| formula | space group | theory | result |
|---|---|---|---|
| Ga2MoTi2 | P4/mbm | DFT (r2SCAN) | unit cell volume 156.5 Å³; number of atoms in the cell 10 |
| L12 Rh3Nb | - | MACE-MPA-0 (machine-learned potential) | unit cell volume (4 atoms) 59.82 Å³ |
| SnZrSi2Se6 | C2 | r²SCAN+rVV10 | unit cell volume (20 atoms) 528.2 Å³; volume per atom 26.41 Å³ |
| Sr3SbAs | Pnma | r²SCAN+rVV10 | unit cell volume 748.4 Å³; number of formula units Z 4; volume per atom 37.42 Å³ |
| InPtLa2 | Cmcm | DFT (r2SCAN) | unit cell volume (Z = 4) 472.0 Å³ |
| PtYGe2 | Cmcm | PET-OMAD-S (machine-learned potential) | unit-cell volume 306.3 Å³; number of atoms in the cell 16 |
| AlSbO4 | Cmmm | r²SCAN+rVV10 | unit cell volume (12 atoms) 121.6 Å³ |
| ZnCd2Te2Se | Cmc21 | r²SCAN+rVV10 | unit cell volume 721.9 Å³; number of formula units Z 4; volume per atom 30.08 Å³ |
| P2Se5 | P21/c | HSE06+D3 | unit cell volume (28 atoms) 693.0 Å³ |
| Hf2Zr2P | P-3m1 | DFT (r2SCAN) | volume of the conventional unit cell (5 atoms) 107.8 Å³ |
| portlandite (slaked lime) | - | SCAN | volume of the conventional unit cell (Z = 1) 53.00 Å³ |
| TiHf2S2Se4 | P-1 | r²SCAN+D3(BJ) | volume of the conventional unit cell 209.1 Å³; number of atoms in the cell 9; volume per atom 23.23 Å³ |
| AlSbSe3 | Cmc21 | r²SCAN+rVV10 | unit cell volume 551.4 Å³; number of formula units Z 4; volume per atom 27.57 Å³ |
| pyroxene-type GaBiO3 | - | HSE06+D3 | conventional cell volume (20 atoms) 270.4 Å³ |
| SiGe | P-6m2 | PET-OMat-S (machine-learned potential) | cell volume 87.84 Å³; number of atoms in the cell 4 |
| Bi3Te2S | P-3m1 | r²SCAN+D3(BJ) | cell volume 386.5 Å³; number of formula units Z 2 |